Computed values

Within r2SCAN meta-GGA, tetragonal PdIn2 (I4/mcm, #140) is found to have an absorption of a small sphere in water (400 to 700 nm) of 17 μm²/μm³ and an absorption of a small sphere in water (700 to 1350 nm) of 2.9 μm²/μm³. monoclinic Pt2RhSe6 (C2/m, #12) was studied in r2SCAN+rVV10, where its absorption of a small sphere in water (400 to 700 nm) equals 12 μm²/μm³ and its absorption of a small sphere in water (700 to 1350 nm) equals 5.1 μm²/μm³. Within r2SCAN meta-GGA, orthorhombic ordered W0.75Mo0.25 (Cmcm, #63) is found to have an absorption of a small sphere in water (400 to 700 nm) of 10 μm²/μm³ and an absorption of a small sphere in water (700 to 1350 nm) of 5.2 μm²/μm³. Within r2SCAN meta-GGA, tetragonal MgCuAu2 (P4/mmm, #123) is found to have an absorption of a small sphere in water (400 to 700 nm) of 22 μm²/μm³ and an absorption of a small sphere in water (700 to 1350 nm) of 1.7 μm²/μm³. Within r2SCAN meta-GGA, orthorhombic SnIrO4 (Cmmm, #65) is found to have an absorption of a small sphere in water (400 to 700 nm) of 3.9 μm²/μm³ and an absorption of a small sphere in water (700 to 1350 nm) of 8.8 μm²/μm³. hexagonal La5Ag3 (P63/mcm, #193) was studied in r2SCAN meta-GGA, where its absorption of a small sphere in water (400 to 700 nm) equals 27 μm²/μm³ and its absorption of a small sphere in water (700 to 1350 nm) equals 4.2 μm²/μm³. Within r2SCAN meta-GGA, tetragonal Ba2MgAg4Ga3 (P-4m2, #115) is found to have an absorption of a small sphere in water (400 to 700 nm) of 29 μm²/μm³ and an absorption of a small sphere in water (700 to 1350 nm) of 5.1 μm²/μm³. Within r2SCAN meta-GGA, monoclinic Zr2PdGa3 (Cm, #8) is found to have an absorption of a small sphere in water (400 to 700 nm) of 13 μm²/μm³ and an absorption of a small sphere in water (700 to 1350 nm) of 5.7 μm²/μm³. Within r2SCAN meta-GGA, cubic NiAu2Zn (Fm-3m, #225) is found to have an absorption of a small sphere in water (400 to 700 nm) of 21 μm²/μm³ and an absorption of a small sphere in water (700 to 1350 nm) of 5.2 μm²/μm³. tetragonal Mn2FeAl (P4mm, #99) was studied in r2SCAN meta-GGA, where its absorption of a small sphere in water (400 to 700 nm) equals 14 μm²/μm³ and its absorption of a small sphere in water (700 to 1350 nm) equals 5.0 μm²/μm³. Within r2SCAN meta-GGA, tetragonal NbCrPt2 (P4/mmm, #123) is found to have an absorption of a small sphere in water (400 to 700 nm) of 8.5 μm²/μm³ and an absorption of a small sphere in water (700 to 1350 nm) of 4.4 μm²/μm³. Within r2SCAN meta-GGA, monoclinic Ag5SeF2 (Cm, #8) is found to have an absorption of a small sphere in water (400 to 700 nm) of 17 μm²/μm³ and an absorption of a small sphere in water (700 to 1350 nm) of 4.0 μm²/μm³. tetragonal ZrGa2Al (I-4m2, #119) was studied in r2SCAN meta-GGA, where its absorption of a small sphere in water (400 to 700 nm) equals 7.2 μm²/μm³ and its absorption of a small sphere in water (700 to 1350 nm) equals 5.7 μm²/μm³. hexagonal Y3C2Bi (P63/mmc, #194) was studied in r2SCAN meta-GGA, where its absorption of a small sphere in water (400 to 700 nm) equals 16 μm²/μm³ and its absorption of a small sphere in water (700 to 1350 nm) equals 9.2 μm²/μm³. Within r2SCAN meta-GGA, hexagonal Ti4CuInC2 (P-6m2, #187) is found to have an absorption of a small sphere in water (400 to 700 nm) of 13 μm²/μm³ and an absorption of a small sphere in water (700 to 1350 nm) of 6.5 μm²/μm³. Within r2SCAN meta-GGA, tetragonal Sr2Pd7ZnP3 (I-4m2, #119) is found to have an absorption of a small sphere in water (400 to 700 nm) of 21 μm²/μm³ and an absorption of a small sphere in water (700 to 1350 nm) of 6.7 μm²/μm³.